Simulation summary

When SnGeSi in P3m1 is calculated with DFT-LDA, the unit-cell volume (12 atoms) is 293.5 Å³.
When KGdGeS4 in P2_1 is calculated with PBE+U, the volume of the unit cell (Z = 2) is 374.1 Å³.
We ran HSE06 hybrid DFT on LiCaMgSiN3 in C2/m and found that its volume of the conventional unit cell (28 atoms) is 323.9 Å³ and its volume per atom is 11.57 Å³.
We ran r2SCAN meta-GGA on OsSbS in P2_1/c and found that its volume of the unit cell is 223.9 Å³ and its number of atoms in the cell is 12.
When Ba2YFe3O8 in P4/mmm is calculated with r2SCAN meta-GGA, the volume of the conventional unit cell is 180.6 Å³, the number of atoms in the cell is 14 and the volume per atom is 12.90 Å³.
We ran PET-OMAD-S (machine-learned potential) on ZrCuSiP in P4/nmm and found that its unit cell volume (8 atoms) is 118.5 Å³.
We ran PET-OMat-S+D3(BJ) (machine-learned potential) on GeSnS3Se in P3m1 and found that its unit cell volume is 131.8 Å³ and its number of formula units Z is 1.
We ran DFT (PBE) on MgMnNiGa in F-43m and found that its unit cell volume is 226.7 Å³ and its number of formula units Z is 4.
We ran PET-OMAD-S (machine-learned potential) on InBGe in P6_3/mmc and found that its volume of the unit cell is 111.8 Å³ and its number of atoms in the cell is 6.
When Ga3AlP2As2 in R3m is calculated with PET-OMat-S (machine-learned potential), the cell volume V (hexagonal axes) is 533.9 Å³ and the number of formula units Z is 3.
When body-centered tetragonal In is calculated with DFT (PBE), the unit-cell volume (2 atoms) is 54.96 Å³.
When cubic ScPb2TaO6 in Fm-3m is calculated with DFT (PBE), the unit cell volume (40 atoms) is 550.4 Å³.
When Sn2GeTa4O13 in P1 is calculated with DFT (PBEsol), the unit-cell volume is 295.0 Å³, the number of atoms in the cell is 20 and the volume per atom is 14.75 Å³.
When L11 NiCu is calculated with EAM (force field), the volume of the unit cell (hexagonal axes) is 68.44 Å³ and the number of atoms in the cell is 6.
When Co2C in Pbcn is calculated with HSE06 hybrid DFT, the conventional cell volume is 103.8 Å³, the number of atoms in the cell is 12 and the volume per atom is 8.647 Å³.
We ran PET-OMat-S (machine-learned potential) on BeCu2GeTe3Se in P1 and found that its unit cell volume (8 atoms) is 198.0 Å³ and its volume per atom is 24.75 Å³.